Simulation summary

We ran r2SCAN on tetragonal LaRuGa (P4/nmm) and found that its average La Bader charge is 1.32 e, its average Ru Bader charge is -0.89 e and its average Ga Bader charge is -0.43 e.